Computed values

Crystal, Symmetry, Method, Result
bismuth copper mercury selenide BiCuHgSe3, Pc, r2SCAN with spin-orbit coupling, "proportion of conduction band edge spin polarization along one axis, r2SCAN meta-GGA 77 %; CB-edge spin splitting Δ_c from r2SCAN 30 meV; fraction of the valence-band-edge spin texture along a single axis (r2SCAN) 98 %; VBM spin splitting (r2SCAN) 12 meV; r2SCAN valence-band split-off energy 0.340 eV"
Cs2Te3, Cmc21, r2SCAN with spin-orbit coupling, "proportion of conduction band edge spin polarization along one axis, r2SCAN meta-GGA 95 %; CB-edge spin splitting Δ_c from r2SCAN 1 meV; VBM spin splitting (r2SCAN) 37 meV; Rashba parameter at the conduction band minimum (r2SCAN) 0.11 eV Å; r2SCAN VBM valley splitting 37 meV"
bismuth indium selenide BiInSe3, R3m, r2SCAN with spin-orbit coupling, "proportion of conduction band edge spin polarization along one axis, r2SCAN meta-GGA 50 %; CB-edge spin splitting Δ_c from r2SCAN 73 meV; VBM spin splitting (r2SCAN) 91 meV; r2SCAN k-linear spin-splitting coefficient at the CBM 1.26 eV Å; r2SCAN VBM valley splitting 91 meV"
HgAl2Te4, I-4, r2SCAN with spin-orbit coupling, "proportion of conduction band edge spin polarization along one axis, r2SCAN meta-GGA 50 %; CB-edge spin splitting Δ_c from r2SCAN 2 meV; VBM spin splitting (r2SCAN) 0.000 meV; r2SCAN valence-band split-off energy 0.802 eV; r2SCAN k-linear spin-splitting coefficient at the CBM 0.23 eV Å"